DFT results

W6Al2GaC3 (Cm, monoclinic)
functional: r²SCAN
conventional cell volume (24 atoms): 312.5 Å³

PtIrNiAl (R3m, rhombohedral)
functional: SevenNet-l3i5 (machine-learned potential)
conventional cell volume (hexagonal axes, Z = 6): 335.0 Å³

CsBC7 (P-6m2, hexagonal)
functional: r²SCAN
conventional cell volume (9 atoms): 132.9 Å³

ordered ZnS0.5Se0.5 (P4/nmm, tetragonal)
functional: GGA-PBEsol
conventional cell volume (8 atoms): 136.6 Å³